Calculated properties

Calculations on Ag2TeS3 (space group Cc) with r²SCAN+rVV10 yield a unit cell volume of 541.9 Å³ and a number of atoms in the cell of 24. With r²SCAN+rVV10, we obtain for MnFe2Se4 (space group I-42m) a conventional cell volume of 329.1 Å³, a number of atoms in the cell of 14 and a volume per atom of 23.51 Å³. Calculations on Mg2MoO5 (space group P-1) with DFT-r2SCAN yield a unit cell volume of 393.0 Å³, a number of formula units Z of 4 and a volume per atom of 12.28 Å³. With DFT-PBEsol, we obtain for Ba4Cd2Bi3As (space group Cm) a conventional cell volume (Z = 2) of 734.0 Å³. With TM, we obtain for LuCuO3 (space group Pm-3m) a cell volume (Z = 1) of 52.32 Å³ and a volume per atom of 10.46 Å³. Calculations on cubic perovskite CaZrO3 with rigid-ion Morse (force field) yield a cell volume V of 70.15 Å³ and a number of formula units Z of 1. With DFT (LDA), we obtain for Fe2GeO4 (space group Fd-3m) a cell volume V of 563.5 Å³, a number of atoms in the cell of 56 and a volume per atom of 10.06 Å³. Calculations on full-Heusler Co2TiGa with r²SCAN+D4 yield a unit cell volume of 195.0 Å³, a number of atoms in the cell of 16 and a volume per atom of 12.19 Å³. Calculations on MgZn3S2SeTe (space group Pm) with DFT-PBEsol yield a unit cell volume of 183.2 Å³, a number of atoms in the cell of 8 and a volume per atom of 22.91 Å³. Calculations on Ag2SnGeAs2 (space group P1) with DFT-PBEsol yield a unit cell volume of 134.8 Å³, a number of formula units Z of 1 and a volume per atom of 22.46 Å³. Calculations on K3NaW2Tc2O12 (space group I-4m2) with r²SCAN+rVV10 yield a volume of the conventional unit cell of 474.0 Å³ and a number of atoms in the cell of 40. With MACE-MPA-0 (machine-learned potential), we obtain for Sc3O4Br (space group P4/mmm) a unit cell volume (8 atoms) of 116.9 Å³.